Computed values

Formula & Space group & Case & Method & Remark & Result \\
\hline
Mn3Al5 & I4/mmm & (101) surface, ending in half a plane of Mn over Al & DFT (r2SCAN) & - & outer atoms move out from slab middle (Mn) -0.19 Å \\
Ag$_2$Si$_2$O$_5$ & Pbcn, no. 60 & - & r2SCAN+SOC & - & undoped carriers of each sign (900 K) 9.9e+15 per cm³ \\
Pt$_2$Sr$_3$Ba$_5$ & Ibam, no. 72 & - & DFT (r2SCAN) & - & nearest neighbours (Sr–Pt) 2.99 Å; nearest neighbours (Ba–Pt) 3.03 Å; nearest neighbours (Ba–Ba) 4.31 Å \\
W2MoSe4Te2 & P3m1 & +1.5% biaxial strain in the (0001) plane & TASK & - & hole mass (harmonic mean over directions) 1.119 m_e \\
Co$_2$Si$_2$Ge & P$\bar{3}$m1, no. 164 & - & HSE12 & - & density of states within about 0.2 eV of the Fermi level 0.219 states/eV per atom \\
IrTlS$_2$ & P6$_3$/mmc, no. 194 & - & BEEF-vdW & - & elastic constant C33 55.07 GPa; elastic constant C44 13.81 GPa; Poisson's ratio (Hill average) 0.346; longitudinal speed of sound in a polycrystal 3.172 km/s; transverse speed of sound in a polycrystal 1.540 km/s; elastic Debye temperature 185.6 K \\
Sc$_2$MnNa$_3$Se$_6$ & C2/m, no. 12 & - & DFT (r2SCAN) & - & calculated band gap 0.0 eV \\
Hf$_5$C$_4$N & - & (100) slab, ~11 Å thick ({310} of the parent cubic lattice) & DFT-PBEsol & - & density of states within about 0.2 eV of the Fermi level 0.138 states/eV per atom \\
K2AlF6 & P-3m1 & - & DFT (LDA) & - & density of states within about 0.2 eV of the Fermi level 1.404 states/eV per atom \\
K$_3$SiF$_7$ & P4/mbm, no. 127 & - & DFT (r2SCAN) & - & elastic constant (C11) 45.1 GPa; elastic constant (C12) 32.1 GPa; elastic constant (C13) 24.5 GPa; elastic constant (C33) 72.9 GPa; elastic constant (C44) 25.5 GPa; elastic constant (C66) 25.6 GPa \\
Mn$_4$MoTi & F$\bar{4}$3m, no. 216 & - & DFT (r2SCAN) & - & log moment slope with log volume 1.75; hydrostatic bulk modulus 101 GPa \\
AuCr4Se8 & F-43m & - & DFT (r2SCAN) & - & states at the Fermi level per eV per atom of its element (Au 5d) 0.51; states at the Fermi level per eV per atom of its element (Cr 3d) 0.39; states at the Fermi level per eV per atom of its element (Se 4p) 0.45 \\
Heusler GaCo$_2$Nb(110) surface & - & 4.2 Å thin film & DFT (r2SCAN) & doubtful & work function 4.5 eV \\
Ga$_2$BaO$_4$ & Cmc2$_1$, no. 36 & at T = 300 K & DFT (r2SCAN) & - & median free path (heat carriers) 35 nm; median speed (heat carriers) 2.4 km/s; median lifetime (heat carriers) 14 ps \\
NbGaO$_4$ & C2/m, no. 12 & tungsten substitutional on niobium ($\mathrm{W_{Nb}}$) & hybrid DFT (HSE06) & further charges may be stable & transition level above valence band (+1/0) 3.98 eV; transition level below conduction band (+1/0) 1.14 eV \\
ZnFeSnO4 & Imma & (001) surface, ending in Zn over 2 O and, on the other side, ending in Sn2O4 over Zn & DFT (r2SCAN) & - & mean surface energy 1.26 J/m²; mean tensile surface stress averaged over directions 0.5 N/m \\